Computed values

* H₅BNCl (Cmc2₁, #36): r2SCAN+rVV10 volume of the conventional unit cell 311.7 Å³, number of atoms in the cell 32
* Ag2RuBr6 (R-3): r2SCAN+rVV10 cell volume V (hexagonal axes, Z = 3) 701.2 Å³
* stage-1 LiC₆: GFN1-xTB (tight binding) unit-cell volume 59.61 Å³, number of formula units Z 1, volume per atom 8.515 Å³
* silver indium telluride (I4̄2d, #122): SevenNet-l3i5 (machine-learned potential) unit cell volume (16 atoms) 562.3 Å³
* TiIrSi (P-62m): r²SCAN unit-cell volume 129.8 Å³, number of atoms in the cell 9
* In₂GeSTe₂ (I4mm, #107): r²SCAN unit cell volume (Z = 2) 322.4 Å³
* Th3Pd4Cu4 (Immm): PBEsol unit cell volume 404.6 Å³, number of formula units Z 2
* Ag15Cd8InSi8Se24S8 (P1): HSEsol conventional cell volume (Z = 1) 1546 Å³
* face-centered cubic silver: GFN1-xTB (tight binding) unit cell volume 75.70 Å³, number of atoms in the cell 4, volume per atom 18.93 Å³
* Co₂SnGe₂ (P3̄m1, #164): PET-OMat-S (machine-learned potential) unit cell volume (Z = 1) 78.57 Å³, volume per atom 15.71 Å³
* Sr2Cu2CoO2S2 (I4/mmm): r²SCAN unit cell volume 282.4 Å³, number of atoms in the cell 18
* WMoSi₃C₅ (R3m, #160): r²SCAN unit-cell volume (hexagonal axes) 341.2 Å³, number of formula units Z 3, volume per atom 11.37 Å³
* Pt₅Ag₁₀Sn (R3̄m, #166): r²SCAN unit cell volume (hexagonal axes) 801.1 Å³, number of formula units Z 3, volume per atom 16.69 Å³
* SrCu₂Al (P6₃/mmc, #194): PBEsol cell volume V 165.2 Å³, number of formula units Z 2
* vacancy-ordered double perovskite rubidium hexachlorostannate (Fm3̄m, #225): r2SCAN+SOC unit cell volume 1055 Å³, number of atoms in the cell 36, volume per atom 29.30 Å³
* In₇AlN₆Sb₂ (Pm, #6): PET-OMat-S (machine-learned potential) unit cell volume (16 atoms) 322.1 Å³